Simulation summary

formula; symmetry; system; theory; result; lab value
Gd2OSe2; Pnma, #62; at T = 600 K; DFT-r2SCAN; "phononic part of the thermal conductivity for heat flow along the crystallographic a axis 0.71 W/mK; phonon thermal conductivity along b 2.5 W/mK; κL,c 1.3 W/mK"; -
FSSr; Cmce, #64; at T = 300 K; DFT-r2SCAN; "phononic part of the thermal conductivity for heat flow along the crystallographic a axis 3.0 W/mK; phonon thermal conductivity along b 3.9 W/mK; κL,c 4.0 W/mK"; -
Ge-III; -; at T = 300 K; DFT-r2SCAN; "phononic part of the thermal conductivity for heat flow along the crystallographic a axis 19 W/mK; phonon thermal conductivity along b 19 W/mK; κL,c 14 W/mK"; "Ge (diamond cubic, Fd-3m): thermal conductivity = 58.6 W/(m K) (298 K); Ge (phase not stated): thermal conductivity = 60 W/(m K) (300 K, n-type, resistivity 1.89e-6 ohm m)"
B2Be2CaFKO6; P-31c, #163; at T = 600 K; DFT-r2SCAN; "lattice thermal conductivity κL 2.8 W/mK; isotopically pure κph 2.8 W/mK; lattice thermal conductivity at a grain size of 100 nm 2.6 W/mK; thermal diffusivity due to phonons 0.85 mm²/s; volumetric heat capacity at constant volume 3.25 MJ/(m³ K); anharmonic phonon line width in % of frequency (heat-capacity-weighted average) 5.1"; -